First-principles data

We ran r²SCAN on monoclinic Re3Tl2S6 (space group C2/c) and found that its Pugh's ratio B/G is 2.01, its longitudinal acoustic velocity is 2.99 km s⁻¹, its transverse wave speed c_T is 1.63 km s⁻¹, its Debye velocity is 1.82 km s⁻¹, its Debye temperature (Θ_D) is 193 K and its lower limit of lattice thermal conductivity is 0.44 W/m-K.
We ran r²SCAN on tetragonal Al6NiLa (space group P4/mmm) (remark: metallic, and in good metals electrons carry most of the heat) and found that its Pugh's ratio B/G is 1.44, its longitudinal acoustic velocity is 6.60 km s⁻¹, its transverse wave speed c_T is 3.96 km s⁻¹, its Debye velocity is 4.38 km s⁻¹, its Debye temperature (Θ_D) is 493 K and its lower limit of lattice thermal conductivity is 1.2 W/m-K.
When orthorhombic Al2InY6 (space group Immm) is calculated with r²SCAN (remark: metallic, and in good metals electrons carry most of the heat), the Pugh's ratio B/G is 1.53, the longitudinal acoustic velocity is 4.71 km s⁻¹, the transverse wave speed c_T is 2.79 km s⁻¹, the Debye velocity is 3.09 km s⁻¹, the Debye temperature (Θ_D) is 301 K and the lower limit of lattice thermal conductivity is 0.61 W/m-K.
We ran r²SCAN on orthorhombic Y3LaS4 (space group Cmmm) (remark: metallic, and in good metals electrons carry most of the heat) and found that its Pugh's ratio B/G is 2.13, its longitudinal acoustic velocity is 5.57 km s⁻¹, its transverse wave speed c_T is 3.00 km s⁻¹, its Debye velocity is 3.35 km s⁻¹, its Debye temperature (Θ_D) is 354 K and its lower limit of lattice thermal conductivity is 0.81 W/m-K.
We ran r²SCAN on orthorhombic RhTbGe (space group Pnma) (remark: metallic, and in good metals electrons carry most of the heat) and found that its Pugh's ratio B/G is 2.22, its longitudinal acoustic velocity is 4.54 km s⁻¹, its transverse wave speed c_T is 2.41 km s⁻¹, its Debye velocity is 2.69 km s⁻¹, its Debye temperature (Θ_D) is 302 K and its lower limit of lattice thermal conductivity is 0.74 W/m-K.
When ScCoGa4 (space group Cmcm) is calculated with r²SCAN (remark: metallic, and in good metals electrons carry most of the heat), the Pugh's ratio B/G is 2.25, the longitudinal acoustic velocity is 5.01 km s⁻¹, the transverse wave speed c_T is 2.65 km s⁻¹, the Debye velocity is 2.96 km s⁻¹, the Debye temperature (Θ_D) is 352 K and the lower limit of lattice thermal conductivity is 0.92 W/m-K.
We ran r²SCAN on orthorhombic In6MgSc5 (space group Immm) (remark: metallic, and in good metals electrons carry most of the heat) and found that its Pugh's ratio B/G is 1.67, its longitudinal acoustic velocity is 4.61 km s⁻¹, its transverse wave speed c_T is 2.66 km s⁻¹, its Debye velocity is 2.95 km s⁻¹, its Debye temperature (Θ_D) is 313 K and its lower limit of lattice thermal conductivity is 0.70 W/m-K.
When Sr3Sc2O5Se (space group P4/mmm) is calculated with r²SCAN, the Pugh's ratio B/G is 2.13, the longitudinal acoustic velocity is 5.65 km s⁻¹, the transverse wave speed c_T is 3.04 km s⁻¹, the Debye velocity is 3.39 km s⁻¹, the Debye temperature (Θ_D) is 396 K and the lower limit of lattice thermal conductivity is 1.0 W/m-K.